| Compound | Space group | System | Method | Surface ionization potential [eV] |
|---|---|---|---|---|
| BaCu2S2(101) | I4/mmm, no. 139 | terminated by a half-occupied layer of Ba over Cu, from the bulk band edges | HSE06 | 2.93 |
| Li2CaGeO4 | I-42m | (001) surface | r2SCAN+rVV10 | 5.31 |